At the r2SCAN meta-GGA level, GaBaGe [P-6m2, hexagonal] shows a total spin moment of 0.00 μB/formula unit.